DFT-PBEsol gives Li<sub>2</sub>PbI<sub>4</sub> (#12) a minimum optical phonon frequency ω<sub>min</sub> at the Γ point (imaginary modes negative) of 19.18 1/cm, an average electronic part of the relative permittivity of 4.821 and a n<sub>avg</sub> (long-wavelength limit, mean over directions) of 2.196.
DFT (r2SCAN) gives HfZrMn4 (P63mc) a 5d orbital population per Hf atom (occupied states) of 3.2, a Hf 5d-band center vs. E<sub>F</sub> (occupied states) of -1.74 eV, a 4d orbital population per Zr atom (occupied states) of 3.3, a Zr 4d-band center vs. E<sub>F</sub> (occupied states) of -1.72 eV, a 3d orbital population per Mn atom (occupied states) of 5.6 and a Mn 3d-band center vs. E<sub>F</sub> (occupied states) of -2.75 eV.